Simulation summary

As2 Cs1 Rb1 Zn2 in P3̄m1 was studied in r2SCAN+rVV10, where its mean Cs Bader volume equals 37.0 Å3, its mean Rb Bader volume equals 28.5 Å3, its mean Zn Bader volume equals 19.6 Å3 and its mean As Bader volume equals 34.5 Å3. Y5Sb4Te in Immm was studied in r2SCAN+rVV10, where its mean Y Bader volume equals 16.9 Å3, its mean Sb Bader volume equals 42.2 Å3 and its mean Te Bader volume equals 41.3 Å3. K2U2HfSe6 in C2/m was studied in r2SCAN+rVV10, where its mean K Bader volume equals 22.1 Å3, its mean U Bader volume equals 22.3 Å3, its mean Hf Bader volume equals 13.8 Å3 and its mean Se Bader volume equals 37.9 Å3. Br6 Ge2 K1 Rb1 in C2/c was studied in r2SCAN+rVV10, where its mean Rb Bader volume equals 29.3 Å3, its mean K Bader volume equals 22.6 Å3, its mean Ge Bader volume equals 23.3 Å3 and its mean Br Bader volume equals 40.5 Å3. Within r2SCAN+rVV10, Ag2 Ba1 S7 U2 in I4/mmm is found to have a mean Ag Bader volume of 17.2 Å3, a mean Ba Bader volume of 28.2 Å3, a mean U Bader volume of 18.1 Å3 and a mean S Bader volume of 26.2 Å3. K3 Np2 Rb1 Se6 in C2/m was studied in r2SCAN+rVV10, where its mean Rb Bader volume equals 26.7 Å3, its mean K Bader volume equals 22.6 Å3, its mean Np Bader volume equals 21.0 Å3 and its mean Se Bader volume equals 40.1 Å3. Within r2SCAN, Ca1 Co1 N1 P1 in P4/nmm is found to have a mean Ca Bader volume of 11.9 Å3, a mean Co Bader volume of 11.5 Å3, a mean P Bader volume of 12.5 Å3 and a mean N Bader volume of 16.7 Å3. Ba2ScPuO6 in Fm-3m was studied in r2SCAN+U, where its mean Ba Bader volume equals 23.1 Å3, its mean Sc Bader volume equals 8.3 Å3, its mean Pu Bader volume equals 14.0 Å3 and its mean O Bader volume equals 14.0 Å3. Within r2SCAN, Li3 Pu1 S4 in P2/c is found to have a mean Li Bader volume of 3.8 Å3, a mean Pu Bader volume of 17.4 Å3 and a mean S Bader volume of 30.5 Å3. Ag1 Bi1 Br5 Tl1 in C2/c was studied in r2SCAN+rVV10, where its mean Tl Bader volume equals 32.3 Å3, its mean Ag Bader volume equals 23.7 Å3, its mean Bi Bader volume equals 22.2 Å3 and its mean Br Bader volume equals 37.3 Å3. Ni1 O4 S1 in Cmcm was studied in r2SCAN+U, where its mean Ni Bader volume equals 8.9 Å3, its mean S Bader volume equals 3.5 Å3 and its mean O Bader volume equals 13.0 Å3. Within r2SCAN, Ba1 Ge2 In3 in C2/m is found to have a mean Ba Bader volume of 28.1 Å3, a mean In Bader volume of 26.5 Å3 and a mean Ge Bader volume of 28.8 Å3. Within r2SCAN, H6 Os1 Sr2 in Fm3̄m is found to have a mean Sr Bader volume of 18.3 Å3, a mean Os Bader volume of 19.2 Å3 and a mean H Bader volume of 9.1 Å3. Within r2SCAN+U, Ba7 Cl4 Co1 O21 V6 in Cmcm is found to have a mean Ba Bader volume of 24.1 Å3, a mean Co Bader volume of 9.9 Å3, a mean V Bader volume of 7.4 Å3, a mean O Bader volume of 15.1 Å3 and a mean Cl Bader volume of 29.4 Å3. F12 Ru1 Tl2 Zn3 in R3̄m was studied in r2SCAN, where its mean Tl Bader volume equals 34.2 Å3, its mean Zn Bader volume equals 8.6 Å3, its mean Ru Bader volume equals 10.6 Å3 and its mean F Bader volume equals 14.6 Å3. Within r2SCAN, Ca1 Ni2 Sb2 in I4/mmm is found to have a mean Ca Bader volume of 14.7 Å3, a mean Ni Bader volume of 15.7 Å3 and a mean Sb Bader volume of 27.4 Å3. Within r2SCAN, Al4 Co1 Ir2 La1 in R3̄m is found to have a mean La Bader volume of 24.4 Å3, a mean Co Bader volume of 14.7 Å3, a mean Ir Bader volume of 32.4 Å3 and a mean Al Bader volume of 7.8 Å3. Within r2SCAN+rVV10, La6 P3 S1 Se2 in C2/m is found to have a mean La Bader volume of 22.7 Å3, a mean P Bader volume of 32.0 Å3, a mean Se Bader volume of 33.2 Å3 and a mean S Bader volume of 30.4 Å3. Co2CuAl3 in P4/mmm was studied in r2SCAN, where its mean Co Bader volume equals 18.5 Å3, its mean Cu Bader volume equals 17.0 Å3 and its mean Al Bader volume equals 5.8 Å3. Within r2SCAN+rVV10, C₁₀H₁₇AuCuN₆O in P1̄ is found to have a mean Cu Bader volume of 11.5 Å3, a mean Au Bader volume of 20.4 Å3, a mean C Bader volume of 9.7 Å3, a mean O Bader volume of 16.3 Å3, a mean N Bader volume of 17.2 Å3 and a mean H Bader volume of 6.2 Å3. SrAg2As2 in I4/mmm was studied in r2SCAN, where its mean Sr Bader volume equals 19.5 Å3, its mean Ag Bader volume equals 20.5 Å3 and its mean As Bader volume equals 25.3 Å3. Within r2SCAN, cubic antiperovskite Ca₃PN is found to have a mean Ca Bader volume of 14.0 Å3, a mean P Bader volume of 43.5 Å3 and a mean N Bader volume of 18.3 Å3. Ce1 Ru3 Y3 in R3m was studied in r2SCAN, where its mean Ce Bader volume equals 21.4 Å3, its mean Y Bader volume equals 16.7 Å3 and its mean Ru Bader volume equals 27.3 Å3. Within r2SCAN, Al1 In1 Sr1 in C2/m is found to have a mean Sr Bader volume of 21.1 Å3, a mean In Bader volume of 35.0 Å3 and a mean Al Bader volume of 26.2 Å3.